| Formula | Symmetry | System | Method | Result |
|---|---|---|---|---|
| Ca3Rh2Ga3 | Pnma | neutral Ca vacancy, site 4c at 0.2 0.25 0.12, Ca-rich | r2SCAN | unrelaxed formation energy 2.58 eV; change of net moment 0.0 μB |
| Ba₂AgZn₄Ga₃ intermetallic | P4̄m2 | point defect V_Zn⁰, site 2g at 0 0.5 0.88, Zn-rich | r2SCAN | unrelaxed formation energy 1.15 eV; change of net moment 0.0 μB |
| Y5Ge4 | Cmce | neutral Y vacancy, site 4a at 0 0 0, Y-rich | r2SCAN | unrelaxed formation energy 3.36 eV |
| C₁₄H₂₀Br₃IN₂ | C2/c | point defect V_H⁰, site 8f at 0.08 0.14 0.57, H-rich | r2SCAN+rVV10 | unrelaxed formation energy 2.55 eV; change of net moment 1 μB |
| CsRh5S8 | C2/m | neutral Rh vacancy, site 4i at 0.16 0 0.47, Rh-rich | r2SCAN | unrelaxed formation energy 3.40 eV; change of net moment 1.2 μB |